Simulation summary

At the DFT (r2SCAN) level, Ca4CuIn (C2/c) shows a density of electronic states at εF of 0.61 per eV per atom.

According to DFT (r2SCAN), Ti6TaNb2 (#72) has a density of electronic states at εF of 0.99 per eV per atom.

According to DFT (r2SCAN), ordered CaPd2Ge1.5Si0.5 (#115) has a density of electronic states at εF of 0.44 per eV per atom.

According to DFT (r2SCAN), Mn3Co (#2) has a density of electronic states at εF of 0.55 per eV per atom.